DFT results

Sr2Ir5B4 in Fmmm, (010) face, terminated by half a plane of Sr2Ir, with 2 B beneath
functional: DFT (r2SCAN)
tensile surface stress averaged over directions: 0.6 N/m

Mg2SnSiAs4 in I-4, (001) face, terminated by half a plane of MgSn, with 2 As beneath, from the bulk band edges
functional: r2SCAN+rVV10
surface ionization energy: 5.50 eV

TiSnF6 in P2/c
functional: r2SCAN + spin-orbit coupling
r2SCAN gap with the coupling: 3.25 eV

PaTiBr6 in C2/m
functional: r2SCAN+U+rVV10 shifted to the HSE06 gap
calculated onset above band gap: 0.57 eV
onset of direct absorption at 10 per μm: 3.01 eV
direct absorption at 589 nm: 0.00 per μm
efficiency of an ideal solar cell 0.5 μm thick by direct absorption: 6.0 %

Ti2VCN2 in I4/mmm, substitutional Mo on the vanadium site (Mo_V), on 1 of 5 sublattice sites
functional: DFT (LDA)
density of states within about 0.4 eV of the Fermi level: 0.430 states/eV per atom

K3NaPt2O6 in C2/m
functional: DFT (r2SCAN)
energy above hull: 15 meV/atom
cohesive energy: 3.91 eV/atom
density: 6.58 g/cm³
formation energy with spin-orbit coupling: -1.260 eV/atom

La4Mg3Ag in P4/mmm
functional: DFT (r2SCAN)
hydrostatic bulk modulus: 37.7 GPa

bct Fe3B, (101) face, terminated by half a plane of Fe, with FeB beneath and, on the other side, terminated by half a plane of Fe, with B beneath
functional: DFT (r2SCAN)
mean surface energy: 2.67 J/m²
mean tensile surface stress averaged over directions: 2.1 N/m